tetragonal CuNi₂Sn (P4/mmm, #123)
functional: PBEsol+DMFT
electronic heat capacity coefficient γ: 6.868 mJ/(mol K²)

tetragonal Hf₂Ru (P4/mmm, #123), (110) surface plane, thickness t = 4.5 Å
functional: PBEsol+DMFT
electronic heat capacity coefficient γ: 9.072 mJ/(mol K²)

Co2ZrGe2 (I4/mmm)
functional: PBEsol+DMFT
electronic heat capacity coefficient γ: 9.945 mJ/(mol K²)

monoclinic Ti₂Pt₂S₅O₃ (Cm, #8)
functional: PBEsol+DMFT
electronic heat capacity coefficient γ: 2.02 mJ/(mol K²)

TiBr2Cl (Amm2)
functional: PBEsol+DMFT
electronic heat capacity coefficient γ: 16.100 mJ/(mol K²)

tetragonal Ni₆RhCo (P4/mmm, #123)
functional: PBEsol+DMFT
electronic heat capacity coefficient γ: 134.08 mJ/(mol K²)

tetragonal Zn₂VSe₄ (I4̄, #82), (001) biaxial strain, ε = +2.4%
functional: PBEsol+DMFT
electronic heat capacity coefficient γ: 27.258 mJ/(mol K²)

tetragonal Co₅PtCu (I4mm, #107), sheared by +2.25% between the [110] and [001] axes
functional: PBEsol+DMFT
electronic heat capacity coefficient γ: 122.01 mJ/(mol K²)

Ba2NbO4 (I4/mmm), (001) surface, 19.8 Å film
functional: PBEsol+DMFT
electronic heat capacity coefficient γ: 12.068 mJ/(mol K²)

Na2MoBr6 (R-3)
functional: PBEsol+DMFT
electronic heat capacity coefficient γ: 114.84 mJ/(mol K²)

orthorhombic Zr₃NbC₄ (Cmmm, #65)
functional: PBEsol+DMFT
electronic heat capacity coefficient γ: 4.368 mJ/(mol K²)

Nb2RuCo3 (R-3m)
functional: PBEsol+DMFT
electronic heat capacity coefficient γ: 32.124 mJ/(mol K²)

tetragonal RuAu (P4/nmm, #129)
functional: PBEsol+DMFT
electronic heat capacity coefficient γ: 4.712 mJ/(mol K²)

orthorhombic WRh₂Co (Ama2, #40)
functional: PBEsol+DMFT
electronic heat capacity coefficient γ: 13.256 mJ/(mol K²)

rhombohedral NiPt₂Se₆ (R3̄, #148)
functional: PBEsol+DMFT
electronic heat capacity coefficient γ: 12.384 mJ/(mol K²)

Ca2MoO4 (I4/mmm)
functional: PBEsol+DMFT
electronic heat capacity coefficient γ: 10.633 mJ/(mol K²)

PtCu5Ti4 (P3m1)
functional: PBEsol+DMFT
electronic heat capacity coefficient γ: 22.04 mJ/(mol K²)

orthorhombic Mo₂RuAl (Immm, #71)
functional: PBEsol+DMFT
electronic heat capacity coefficient γ: 4.868 mJ/(mol K²)

MgNi2P2 (I4/mmm), (100) surface, 7.6 Å film
functional: PBEsol+DMFT
electronic heat capacity coefficient γ: 7.595 mJ/(mol K²)

trigonal PdNi₆Au₃Sn₂ (P3̄m1, #164)
functional: PBEsol+DMFT
electronic heat capacity coefficient γ: 27.11 mJ/(mol K²)

Co2NiCu3Zn3Al3 (Cmm2)
functional: PBEsol+DMFT
electronic heat capacity coefficient γ: 21.34 mJ/(mol K²)

Sc6Co3AsP2 (C2)
functional: PBEsol+DMFT
electronic heat capacity coefficient γ: 30.37 mJ/(mol K²)

orthorhombic Nb₅Mo (Cmmm, #65), (010) surface plane, thickness t = 6.8 Å
functional: PBEsol+DMFT
electronic heat capacity coefficient γ: 22.362 mJ/(mol K²)

tetragonal AlTiTa (P4/nmm, #129)
functional: PBEsol+DMFT
electronic heat capacity coefficient γ: 7.428 mJ/(mol K²)

cubic CrNi₃S₄ (P4̄3m, #215)
functional: PBEsol+DMFT
electronic heat capacity coefficient γ: 39.576 mJ/(mol K²)

TiCo2Zn3 (Cmmm), on the lattice of MnCo2Zn3
functional: PBEsol+DMFT
electronic heat capacity coefficient γ: 19.266 mJ/(mol K²)

Heusler VCo₂Ga
functional: PBEsol+DMFT
electronic heat capacity coefficient γ: 36.952 mJ/(mol K²)

tetragonal CaNiGe (P4/nmm, #129), (100) surface plane, thickness t = 6.2 Å
functional: PBEsol+DMFT
electronic heat capacity coefficient γ: 4.668 mJ/(mol K²)

VMnCoCu (Pmmm)
functional: PBEsol+DMFT
electronic heat capacity coefficient γ: 45.80 mJ/(mol K²)

Hf2Nb2Al3 (P6/mmm)
functional: PBEsol+DMFT
electronic heat capacity coefficient γ: 15.820 mJ/(mol K²)

trigonal Co₃CuAl₄ (P3m1, #156)
functional: PBEsol+DMFT
electronic heat capacity coefficient γ: 46.752 mJ/(mol K²)

tetragonal tricobalt phosphide (Co3P) (I4̄, #82), fixed Mn₃P cell
functional: PBEsol+DMFT
electronic heat capacity coefficient γ: 41.20 mJ/(mol K²)